With GGA-PBE, we obtain for hexagonal WC in P-6m2 (+2.4% uniaxial strain along [0001]) a ρ0 × λ (∥ c) of 23.99 10⁻¹⁶ Ω m², an elastic strain energy of 15.89 meV atom⁻¹ and a stress along the uniaxial loading direction (positive for tension) of 20.01 GPa.
Calculations on AlB2-type TiB2 in P6/mmm, #191 (ε_biax = +2% in the (0001) plane, all other strains zero) with r²SCAN yield a ρ0 × λ (∥ c) of 28.45 10⁻¹⁶ Ω m², an elastic strain energy of 15.15 meV atom⁻¹ and an average of the two in-plane principal stresses (tension taken as positive) of 13.60 GPa.